1. Ti-V-Re-Pd compound Ti$_3$V$_2$Re$_4$Pd (P4/mmm): r2SCAN V/N 15 Å3/atom
2. C$_6$H$_3$ONCl$_4$ (P-1): r2SCAN+rVV10 d$_{NN}$(H–N) 1.02 Å, d$_{NN}$(C–H) 1.08 Å, d$_{NN}$(C–O) 1.22 Å, d$_{NN}$(C–N) 1.34 Å, nearest-neighbour C–C distance 1.39 Å, d$_{NN}$(C–Cl) 1.71 Å
3. Sr-Rh-Pd-Bi compound Sr$_2$RhPd$_3$Bi$_4$ (P-4m2): r2SCAN+rVV10 unscreened Drude plasma frequency ħω_p 4.08 eV, minimum Drude plasma frequency over polarization directions 1.64 eV, lowest plasmon energy ħω_pl 10.98 eV, Q$_{LSP}$ (−ε′/ε″) at 633 nm 0.58, α$_s$ (opaque sample) 41 %, visible light transmittance of a 10 nm film 49 %
4. Mo-Rh-Pt compound MoRh$_2$Pt$_4$ (C2/m): r2SCAN unscreened Drude plasma frequency ħω_p 4.34 eV, minimum Drude plasma frequency over polarization directions 4.06 eV, Q$_{LSP}$ (−ε′/ε″) at 633 nm 0.53, α$_s$ (opaque sample) 25 %, visible light transmittance of a 10 nm film 9 %, bandwidth of hyperbolic dispersion 0.00 eV
5. elemental barium (Im-3m), no spin: r2SCAN mass per unit volume 3.51 g/cc; vs expt.: Ba (bcc, Im-3m): density 3.6 g/cm³ (293 K)
6. niobium fluoride Nb$_2$F$_5$ (Im-3m), neutral F vacancy defect (site 1 of 2), 42-atom cell, Nb-rich: r2SCAN defect formation energy 1.2 eV
7. vanadium(III) borate (P2$_1$/m): r2SCAN+U bulk-to-shear modulus ratio 2.31, longitudinal sound velocity v$_L$ 8.46 km/s, transverse acoustic velocity 4.43 km/s, average sound speed v$_{avg}$ 4.96 km/s, Θ$_D$ 697 K, κ$_{min}$ 2.2 W/(m·K)
8. ordered InAs$_{0.75}$P$_{0.25}$ (Cm): BEEF-vdW V/N 29 Å3/atom
9. cobalt platinum oxide CoPt$_2$O$_6$ (P-31m), (10-11) surface, 12.0 Å film: PBEsol electronic density of states near the Fermi level (within about 0.2 eV) 0.673 states/eV per atom, spin polarization near E$_F$ -19.63 %, maximum atom-resolved spin moment 2.102 μB
10. CaMg2F6 (C2/m), at 600 K: r2SCAN median MFP of heat-carrying phonons 5.5 nm, v$_{median}$ of heat-carrying phonons 3.0 km/s, thermal-conductivity-weighted median phonon lifetime 1.6 ps
11. Rb$_2$Al$_2$Sb$_2$O$_7$ (P-3m1), positive charge carriers (holes): r2SCAN with spin–orbit coupling S (900 K, doping 1e+18 cm⁻³) 831 μV/K, S (900 K, doping 1e+19 cm⁻³) 633 μV/K, S (900 K, doping 1e+20 cm⁻³) 434 μV/K, S (900 K, doping 1e+21 cm⁻³) 235 μV/K
12. Ag2Zn(SCN)4 (C2/c): r2SCAN E$_{hull}$ 253 meV/atom, cohesive energy per atom 4.49 eV atom⁻¹, mass per unit volume 2.81 g/cc
13. barium bismuth aluminum oxide Ba$_2$BiAlO$_6$ (Fm-3m), at 300 K: r2SCAN 50% thermal conductivity accumulation frequency at 100 nm grain size 93 cm-1, 90% thermal conductivity accumulation frequency at 100 nm grain size 293 cm-1
14. cadmium zinc selenide Cd$_2$ZnSe$_3$ (Imm2): perturbation theory (r2SCAN) high-frequency dielectric constant used as input to AMSET 6.5
15. cesium manganese sulfide Cs$_5$Mn$_2$S$_6$ (C2/c): r2SCAN+rVV10 d$_{NN}$(Mn–S) 2.18 Å, d$_{NN}$(Cs–S) 3.33 Å
16. Sc-Ag-Ga compound Sc$_4$Ag$_3$Ga (R-3m): r2SCAN mean Bader charge on scandium atoms 1.52 e, mean Bader charge on silver atoms -1.50 e, mean Bader charge on gallium atoms -1.59 e